Computed values

intermetallic Rb2PbBi2 (space group C2/m) / r2SCAN+rVV10 / average Bader charge of Rb: 0.72 e / average Bader charge of Pb: -0.05 e / average Bader charge of Bi: -0.69 e
Ti3TeS8 (space group R-3m) / r2SCAN+rVV10 / average Bader charge of Ti: 1.87 e / average Bader charge of Te: 1.39 e / average Bader charge of S: -0.87 e
Li8Mn2Pa2O11 (lithium manganese protactinium oxide) (space group P1) / r2SCAN+U / average Bader charge of Li: 0.90 e / average Bader charge of Mn: 1.45 e / average Bader charge of Pa: 2.81 e / average Bader charge of O: -1.43 e
Li4Cr3VO8 (lithium chromium vanadium oxide) (space group P2/m) / r2SCAN+U / average Bader charge of Li: 0.90 e / average Bader charge of Cr: 1.81 e / average Bader charge of V: 1.90 e / average Bader charge of O: -1.37 e
intermetallic Fe3Pt4Cu2 (space group C2/m) / r2SCAN meta-GGA / average Bader charge of Fe: 0.78 e / average Bader charge of Pt: -0.71 e / average Bader charge of Cu: 0.24 e
intermetallic Ca4Ag2Sn (space group R-3m) / r2SCAN meta-GGA / average Bader charge of Ca: 1.29 e / average Bader charge of Ag: -1.72 e / average Bader charge of Sn: -1.73 e
Sc2MgPd2 (space group P4/mbm) / r2SCAN meta-GGA / average Bader charge of Sc: 1.56 e / average Bader charge of Mg: 1.26 e / average Bader charge of Pd: -2.19 e
LaAgGa (space group Pmma) / r2SCAN meta-GGA / average Bader charge of La: 1.49 e / average Bader charge of Ag: -0.72 e / average Bader charge of Ga: -0.76 e
Ba19In9N9 (barium indium nitride) (space group C2/m) / r2SCAN+rVV10 / average Bader charge of Ba: 1.21 e / average Bader charge of In: -0.78 e / average Bader charge of N: -1.78 e
CaNiFeO(PO4)2 (space group Pnma) / r2SCAN+U / average Bader charge of Ca: 1.68 e / average Bader charge of Ni: 1.44 e / average Bader charge of Fe: 2.02 e / average Bader charge of P: 3.88 e / average Bader charge of O: -1.43 e
intermetallic LaGa3 (space group P63/mmc) / r2SCAN meta-GGA / average Bader charge of La: 1.41 e / average Bader charge of Ga: -0.47 e
CaLa2Pd2 (space group P4/mbm) / r2SCAN meta-GGA / average Bader charge of La: 1.20 e / average Bader charge of Pd: -1.65 e
intermetallic Y8RhGa2 (space group C2/m) / r2SCAN meta-GGA / average Bader charge of Y: 1.00 e / average Bader charge of Rh: -3.12 e / average Bader charge of Ga: -2.44 e
C18H14CuN8 (space group P-1) / r2SCAN+rVV10 / average Bader charge of Cu: 1.25 e / average Bader charge of C: 0.49 e / average Bader charge of N: -1.40 e / average Bader charge of H: 0.08 e
Sr2Rh4GeSb3 (space group P-4m2) / r2SCAN meta-GGA / average Bader charge of Sr: 1.41 e / average Bader charge of Rh: -0.75 e / average Bader charge of Ge: 0.03 e / average Bader charge of Sb: 0.06 e
Mg8PdPt2 (space group Immm) / r2SCAN meta-GGA / average Bader charge of Mg: 1.48 e / average Bader charge of Pd: -3.89 e / average Bader charge of Pt: -3.99 e
Ni5GeB (space group P4/mmm) / r2SCAN meta-GGA / average Bader charge of Ni: 0.01 e / average Bader charge of Ge: 0.23 e / average Bader charge of B: -0.28 e
Ca2Ni4ZnP3 (calcium nickel zinc phosphide) (space group P-4m2) / r2SCAN meta-GGA / average Bader charge of Ca: 1.38 e / average Bader charge of Ni: -0.13 e / average Bader charge of Zn: 0.20 e / average Bader charge of P: -0.82 e
Sr6As2PI3 (space group C2/m) / r2SCAN+rVV10 / average Bader charge of Sr: 1.45 e / average Bader charge of As: -2.02 e / average Bader charge of P: -2.05 e / average Bader charge of I: -0.86 e
K3Os(SO2)(CN)4·H2O (space group P-1) / r2SCAN+rVV10 / average Bader charge of S: 1.86 e
KLiReF6 (space group P-31c) / r2SCAN meta-GGA / average Bader charge of K: 0.92 e / average Bader charge of Li: 0.92 e / average Bader charge of Re: 2.52 e / average Bader charge of F: -0.73 e
intermetallic CaY2Zn (space group P4mm) / r2SCAN meta-GGA / average Bader charge of Ca: 1.19 e / average Bader charge of Zn: -1.69 e
intermetallic Au6ZnIn (space group Fmmm) / r2SCAN meta-GGA / average Bader charge of Au: -0.27 e / average Bader charge of Zn: 0.69 e / average Bader charge of In: 0.94 e
intermetallic Ni2RhPd (space group I4/mmm) / r2SCAN meta-GGA / average Bader charge of Ni: 0.23 e / average Bader charge of Rh: -0.18 e / average Bader charge of Pd: -0.28 e